First-principles data

At the HSE06 level, Mg2AlTaO6 (R3) shows a unit cell volume (hexagonal axes, Z = 3) of 300.9 Å³.

At the r2SCAN level, Li2HfWN4 (Pmn2_1, orthorhombic) shows a unit cell volume of 190.4 Å³ and a number of formula units Z of 2.

At the PBEsol level, CaZnGa2Si (Imm2, orthorhombic) shows a unit cell volume of 185.7 Å³ and a number of formula units Z of 2.

At the LDA level, rock-salt titanium(IV) carbide shows a unit cell volume of 77.83 Å³ and a number of formula units Z of 4.

At the r²SCAN+D3(BJ) level, Zr2SnSe5Te (Cm, monoclinic) shows a unit cell volume of 491.6 Å³ and a number of formula units Z of 2.

According to r2SCAN, Zr8Cu (I4/mmm, tetragonal) has a unit cell volume (18 atoms) of 394.2 Å³.

According to rev-vdW-DF2, Sc2SBr2 (R-3m, rhombohedral) has a unit cell volume (hexagonal axes, Z = 3) of 338.4 Å³.

According to MACE-MPA-0 (machine-learned potential), NbPd9Au2 (I4/mmm, tetragonal) has a unit cell volume of 767.1 Å³ and a number of formula units Z of 4.

According to r2SCAN, ReTiB2 (Amm2) has a unit cell volume of 79.43 Å³ and a number of atoms in the cell of 8.

According to r2SCAN, AlB (R3m, rhombohedral) has a unit cell volume (hexagonal axes) of 133.2 Å³, a number of formula units Z of 6 and a volume per atom of 11.10 Å³.

According to PET-OMAD-S (machine-learned potential), BaLaS2 (C2/m, monoclinic) has a unit cell volume of 219.4 Å³ and a number of atoms in the cell of 8.

According to PBEsol, BaPbTi2O6 (P4/mmm, tetragonal) has a unit cell volume (Z = 1) of 123.0 Å³.

At the PBEsol level, Mn2RuPtP2 (Pmn2_1, orthorhombic) shows a unit cell volume of 156.8 Å³ and a number of formula units Z of 2.

At the r2SCAN level, scheelite hafnium germanate shows a unit cell volume of 247.9 Å³ and a number of formula units Z of 4.

At the HSE06 level, Ag3In2GaSe6 (C2, monoclinic) shows a unit cell volume of 1305 Å³, a number of formula units Z of 4 and a volume per atom of 27.18 Å³.

At the EAM (force field) level, TaAu7 (Im-3m, cubic) shows a unit cell volume of 281.9 Å³, a number of atoms in the cell of 16 and a volume per atom of 17.62 Å³.